DFT results

At the r2SCAN shifted to the HSE06 gap level, monoclinic Zn4MnOS4 (#8) shows a principal refractive index at 589 nm approximately along b* of 2.39, a refractive index n at 20° from [100] (λ = 589 nm) of 2.40 and a refractive index at 50° from [001] at a wavelength of 589 nm of 2.43.
At the r2SCAN shifted to the HSE06 gap level, orthorhombic Gd2USe5 (#62) shows a refractive index along the a axis at 589 nm of 3.10, a b-axis refractive index at 589 nm of 3.40 and an index of refraction along c at a wavelength of 589 nm of 3.16.
According to r2SCAN shifted to the HSE06 gap, monoclinic Bi2(SeO4)(TeO3)2 (#15) has a refractive index n at 7° from [100] (λ = 589 nm) of 2.05, a b-axis refractive index at 589 nm of 2.09 and a RI at 589 nm (close to the ab-plane normal) of 2.17.
According to r2SCAN shifted to the HSE06 gap, orthorhombic calcium oxalate (CaC2O4) (#53) has a refractive index along the a axis at 589 nm of 1.44, a b-axis refractive index at 589 nm of 1.53 and an index of refraction along c at a wavelength of 589 nm of 1.62.
According to r2SCAN shifted to the HSE06 gap, trigonal CaMgZnF6 (#163) has a RI at 589 nm (polarization ⊥ c) of 1.43 and an index of refraction along c at a wavelength of 589 nm of 1.42.
At the r2SCAN shifted to the HSE06 gap level, rhombohedral BaCa6O(AsO4)4 (#166) shows a RI at 589 nm (polarization ⊥ c) of 1.78 and an index of refraction along c at a wavelength of 589 nm of 1.76.
According to r2SCAN+U shifted to the HSE06 gap, triclinic K2InVF6 (#2) has a RI at 589 nm (vibration direction 53° from b) of 1.60, a refractive index n at 39° from [100] (λ = 589 nm) of 1.63 and a refractive index at 34° from [001] at a wavelength of 589 nm of 1.63.
According to r2SCAN shifted to the HSE06 gap, monoclinic GaF2 (#15) has a refractive index at 589 nm normal to the bc plane of 1.74, a b-axis refractive index at 589 nm of 1.77 and an index of refraction along c at a wavelength of 589 nm of 1.80.